With DFT-r2SCAN, we obtain for TaInBi2O7 (#74) a bulk modulus of 163 GPa.

With DFT-PBEsol, we obtain for Ag2AcBSe3S (#1) a bulk modulus of 68 GPa.

Calculations on PtCa3Ba (#221) with DFT-r2SCAN yield a bulk modulus of 28 GPa.

Calculations on ZrWTi2 (Fm-3m) with DFT-PBEsol yield a bulk modulus of 147 GPa.

With r2SCAN+U, we obtain for K2Mn(SeO4)2·2H2O (P-1) a bulk modulus of 32 GPa.

Calculations on CuBiTe (#12) with r2SCAN+rVV10 yield a bulk modulus of 25 GPa.

With DFT-r2SCAN, we obtain for Y3AsSe2 (P-3m1) a bulk modulus of 82 GPa.

With MACE-MPA-0 (machine-learned potential), we obtain for Au2Pd9W (#139) a bulk modulus of 168 GPa.

With DFT-r2SCAN, we obtain for Ca4In2N (I41/amd) a bulk modulus of 48 GPa.

With DFT-r2SCAN, we obtain for SrCaNi4Ge2 (P-6m2) a bulk modulus of 82 GPa.

With MACE-MPA-0 (machine-learned potential), we obtain for AlAgLaSr (#216) a bulk modulus of 35 GPa.

Calculations on NaLiHSiB3O8 (P21/c) with DFT-r2SCAN yield a bulk modulus of 58 GPa.

With PET-MAD-S 1.6 (machine-learned potential), we obtain for Y2SSe2 (#12) a bulk modulus of 45 GPa.

With DFT-r2SCAN, we obtain for Ga3Zn3Zr2 (#47) a bulk modulus of 113 GPa.

With r2SCAN+rVV10, we obtain for BaCuAsS4 (I-4) a bulk modulus of 33 GPa.

With DFT-r2SCAN, we obtain for Ca5Si3 (I4/mcm) a bulk modulus of 43 GPa.

Calculations on AlZn2Mn (#123) with DFT-r2SCAN yield a bulk modulus of 104 GPa.

Calculations on PdIrZr4 (#65) with DFT-r2SCAN yield a bulk modulus of 143 GPa.

With DFT-r2SCAN, we obtain for BeB2C2 (#9) a bulk modulus of 184 GPa.

With r2SCAN+rVV10, we obtain for SnPb3Rb4 (#82) a bulk modulus of 14 GPa.

With DFT-r2SCAN, we obtain for Al3Co (#63) a bulk modulus of 136 GPa.

With DFT-r2SCAN, we obtain for GaRuCoCr (#216) a bulk modulus of 201 GPa.

With DFT-PBEsol, we obtain for FeTiBa2O6 (#225) (remark: doubtful) a bulk modulus of 181 GPa.

Experiment gives WSe2 (P63/mmc) a bulk modulus of 72 GPa. Calculations on 3R-WSe2 (R3m) with r2SCAN+rVV10 yield a bulk modulus of 52 GPa.